Simulation summary

## sodium bismuth sulfide (space group No. 123)
DFT-r2SCAN results
unit cell volume (Z = 1): 91.05 Å³
volume per atom: 22.76 Å³

## Ru2Ge3 (space group P-4c2)
DFT-HSE06 results
unit cell volume: 300.6 Å³
number of atoms in the cell: 20

## rock salt yttrium nitride
vdW-DF-cx results
unit cell volume: 115.6 Å³
number of atoms in the cell: 8
volume per atom: 14.45 Å³

## A15 V3Ir (space group Pm-3n)
DFT-PBEsol results
unit cell volume (8 atoms): 105.8 Å³

## Na2LaNiGa2Al19O35 (space group P-1)
DFT-r2SCAN results
unit cell volume: 615.6 Å³
number of formula units Z: 1

## GeSi9 (space group No. 119)
DFT-PBE results
unit cell volume: 414.8 Å³
number of formula units Z: 2

## L12 Ni3Mn (space group No. 221)
DFT-PBE results
unit cell volume (4 atoms): 45.30 Å³

## TiHfAlCuO6 (space group No. 146)
DFT (LDA) results
unit cell volume (hexagonal axes, 30 atoms): 297.6 Å³
volume per atom: 9.921 Å³

## ScNa2O6I (space group No. 148)
rVV10 results
unit cell volume (hexagonal axes, Z = 3): 362.0 Å³
volume per atom: 12.07 Å³

## NbVTiN3 (space group No. 156)
MACE-MPA-0 (machine-learned potential) results
unit cell volume (Z = 1): 57.92 Å³
volume per atom: 9.653 Å³

## Sn3Si (space group No. 44)
DFT-r2SCAN results
unit cell volume: 496.4 Å³
number of atoms in the cell: 16

## B1 magnesium sulfide
PET-OMat-S (machine-learned potential) results
unit cell volume: 142.8 Å³
number of formula units Z: 4
volume per atom: 17.84 Å³

## Cu2MgSiSe2Te2 (space group C2)
PET-OMat-S (machine-learned potential) results
unit cell volume (Z = 2): 404.5 Å³

## ScCu2 (space group I4/mmm)
PET-MAD (a learned potential that was trained on r²SCAN), at its own relaxed structure and not DFT's results
unit cell volume (Z = 2): 89.52 Å³
volume per atom: 14.92 Å³

## MoWN2 (space group P3m1)
SevenNet-0 (machine-learned potential) results
unit cell volume (16 atoms): 164.4 Å³

## AlRuLa2O6 (space group No. 123)
PET-OMat-S (machine-learned potential) results
unit cell volume (10 atoms): 117.9 Å³

## IrUSi3 (space group No. 107)
DFT-PBE results
unit cell volume (10 atoms): 169.9 Å³
volume per atom: 16.99 Å³

## Hg4MgSSe4 (space group No. 160)
PBEsol0 results
unit cell volume (hexagonal axes): 812.4 Å³
number of atoms in the cell: 30

## Ir6TiHf2Sc3 (space group No. 65)
BEEF-vdW results
unit cell volume (24 atoms): 406.9 Å³
volume per atom: 16.95 Å³

## Ti3Nb2VGeSi2 (space group Amm2)
PET-MAD-S 1.6 (machine-learned potential) results
unit cell volume (Z = 2): 282.3 Å³

## MgNa4Si2Se6 (space group No. 5)
DFT-r2SCAN results
unit cell volume (Z = 2): 612.6 Å³
volume per atom: 23.56 Å³

## Li5IO6 (space group No. 12)
DFT-r2SCAN results
unit cell volume (Z = 2): 213.4 Å³

## LiLaP2O7 (space group I-4m2)
DFT (LDA) results
unit cell volume (Z = 2): 224.7 Å³
volume per atom: 10.21 Å³

## Pd5Co2Mn (space group No. 6)
MACE-MPA-0 (machine-learned potential) results
unit cell volume (Z = 1): 115.2 Å³
volume per atom: 14.40 Å³